1. Cd3ZnO4 [Cmmm]: HSE06 + SOC σ/τ (undoped, 600 K) 0.00098 ×10¹⁸ per Ω m s, σ/τ (undoped, 900 K) 0.038 ×10¹⁸ per Ω m s
2. EuGe2-type strontium digermanide: r2SCAN + SOC (remark: The undoped crystal's own electrons and holes change the coefficient by 10 μV/K or more up to 10²⁰ per cm³ at 300 K, up to 10²⁰ at 600 K and up to 10²⁰ at 900 K, and the second set's often at heavier doping and lower temperature too. Those values, of which some even have their sign reversed, hang on the overlap, and on giving electrons and holes the same relaxation time. r2SCAN can close a real gap. HSE06 gives these bands no gap) conductivity-to-relaxation-time ratio (undoped, a direction, 300 K) 66 ×10¹⁸ per Ω m s, conductivity-to-relaxation-time ratio (undoped, a direction, 600 K) 70 ×10¹⁸ per Ω m s, conductivity-to-relaxation-time ratio (undoped, a direction, 900 K) 77 ×10¹⁸ per Ω m s, c-axis electrical conductivity per relaxation time σ/τ of the undoped material at 300 K 22 ×10¹⁸ per Ω m s, c-axis electrical conductivity per relaxation time σ/τ of the undoped material at 600 K 24 ×10¹⁸ per Ω m s, c-axis electrical conductivity per relaxation time σ/τ of the undoped material at 900 K 28 ×10¹⁸ per Ω m s
3. Y2MgTe4 [#12]: HSE06 + SOC σ/τ (undoped, 600 K) 3.2e-05 ×10¹⁸ per Ω m s, σ/τ (undoped, 900 K) 0.0039 ×10¹⁸ per Ω m s
4. Cu2InAlS4 [#82]: r2SCAN + SOC (remark: The undoped crystal's own electrons and holes change the coefficient by 10 μV/K or more up to 10¹⁸ per cm³ at 900 K, and the second set's often at heavier doping and lower temperature too. Those values hang on the gap, and on giving electrons and holes the same relaxation time. r2SCAN usually makes a gap too narrow. HSE06 gives these bands a gap of 2.06 eV) conductivity-to-relaxation-time ratio (undoped, a direction, 900 K) 0.0084 ×10¹⁸ per Ω m s, c-axis electrical conductivity per relaxation time σ/τ of the undoped material at 900 K 0.0077 ×10¹⁸ per Ω m s
5. InGa7As8 [F-43m]: HSE06 + SOC σ/τ (undoped, 600 K) 0.00020 ×10¹⁸ per Ω m s, σ/τ (undoped, 900 K) 0.0092 ×10¹⁸ per Ω m s
6. pyrite-type palladium diarsenide: HSE06 + SOC σ/τ (undoped, 300 K) 64 ×10¹⁸ per Ω m s, σ/τ (undoped, 600 K) 71 ×10¹⁸ per Ω m s, σ/τ (undoped, 900 K) 83 ×10¹⁸ per Ω m s
7. IrGa2 [#63]: r2SCAN + SOC (remark: The undoped crystal's own electrons and holes change the coefficient by 10 μV/K or more up to 10²¹ per cm³ at 300 K, up to 10²¹ at 600 K and up to 10²¹ at 900 K, and the second set's often at heavier doping and lower temperature too. Those values hang on the overlap, and on giving electrons and holes the same relaxation time. HSE06 gives these bands no gap) conductivity-to-relaxation-time ratio (undoped, a direction, 300 K) 910 ×10¹⁸ per Ω m s, conductivity-to-relaxation-time ratio (undoped, a direction, 600 K) 910 ×10¹⁸ per Ω m s, conductivity-to-relaxation-time ratio (undoped, a direction, 900 K) 900 ×10¹⁸ per Ω m s, relaxation-time-normalized electrical conductivity of the undoped crystal parallel to the b axis at 300 K 110 ×10¹⁸ per Ω m s, relaxation-time-normalized electrical conductivity of the undoped crystal parallel to the b axis at 600 K 110 ×10¹⁸ per Ω m s, relaxation-time-normalized electrical conductivity of the undoped crystal parallel to the b axis at 900 K 110 ×10¹⁸ per Ω m s
8. WMoS4 [Cmm2]: HSE06 + SOC conductivity-to-relaxation-time ratio (undoped, a direction, 900 K) 0.0010 ×10¹⁸ per Ω m s, relaxation-time-normalized electrical conductivity of the undoped crystal parallel to the b axis at 900 K 0.00063 ×10¹⁸ per Ω m s, c-axis electrical conductivity per relaxation time σ/τ of the undoped material at 900 K 0.00093 ×10¹⁸ per Ω m s